Calculated properties

When Ni₂AuGa (P4/mmm, No. 123) is calculated with DFT-LDA, the cell volume V (Z = 1) is 49.75 Å³.
We ran PBE+U on Cr₃Nb₅VO₂₁ (Cm, No. 8) and found that its conventional cell volume is 815.4 Å³ and its number of formula units Z is 2.
We ran r2SCAN meta-GGA on HfTaSb (Pnma) and found that its unit cell volume is 244.9 Å³ and its number of formula units Z is 4.
When VNi2Ir (Pmmn) is calculated with r2SCAN meta-GGA, the unit cell volume (8 atoms) is 95.36 Å³.